Simulation summary

DFT (PBEsol) predicts that RhNiTi2Al4 (No. 44) has a lowest optical phonon at the zone centre (negative if imaginary) of 91.52 cm⁻¹.
r2SCAN+SOC gives K2SnAs2S6 (No. 147) a undoped conductivity over relaxation time (a, 900 K) of 0.0022 ×10¹⁸ per Ω m s and a undoped conductivity over relaxation time (c, 900 K) of 0.00055 ×10¹⁸ per Ω m s.
DFT (r2SCAN) predicts that YAlTeO6 (No. 163) has a highest phonon frequency of 792 cm-1, a highest longitudinal phonon frequency at gamma of 792 cm-1, a mean phonon frequency of 420 cm-1, a Debye temperature of the mean phonon frequency of 805 K, a widest phonon gap of 15 cm-1 and a zero point energy of 78.1 meV/atom.
optB88-vdW predicts that CaPdAlSi2 (No. 119) (ε_biax = +2.4% in the (100) plane) has a density of states within about 0.2 eV of the Fermi level of 0.225 states/eV per atom, an energy relative to the unstrained cell of 11.28 meV/atom and a mean in-plane stress, positive in tension of 4.158 GPa.
r2SCAN+U gives VP2O6 (No. 15) an energy above hull of 16 meV/atom and a density of 3.30 g/cm³.
r2SCAN+rVV10 predicts that NaTlCaBr6 (No. 163) has a volume of 31.4 Å³ per atom.
r2SCAN+rVV10 predicts that BaCaMgSb2 (Cmc21) (at 600 K) has a frequency below which heat is carried in 100 nm grains (50%) of 48 cm-1 and a frequency below which heat is carried in 100 nm grains (90%) of 101 cm-1.
hybrid DFT (HSE06) gives MnTeS (F-43m) a calculated band gap of 0.37 eV.
DFT (r2SCAN) gives a (100) slab of Y4Ni3Pt (No. 6) (a half layer of YNi termination above YPt) a work function of 3.20 eV.
DFT (r2SCAN) gives Ti5MnFe4 (P4/mmm) a states at the Fermi level per eV per atom of its element (Ti 3d) of 0.18, a states at the Fermi level per eV per atom of its element (Mn 3d) of 0.91 and a states at the Fermi level per eV per atom of its element (Fe 3d) of 0.19.
DFT (r2SCAN) gives YMg3Cu3 (No. 176) an interband ε2 (0.5 eV) of 103, an interband ε2 (0.75 eV) of 75, an interband ε2 (1 eV) of 54, an interband ε2 (1.25 eV) of 40, an interband ε2 (1.5 eV) of 25 and an interband ε2 (2 eV) of 15.
r2SCAN+rVV10 gives Tl2SrTiS4 (No. 18) a change of the mean refractive index with pressure of 42.25 10⁻³ per GPa, a largest acousto-optic figure of merit for longitudinal sound of 94.35 10⁻¹⁵ s³/kg and a largest Brillouin figure n⁷p²/ρv of 1950 10⁻⁹ m² s/kg.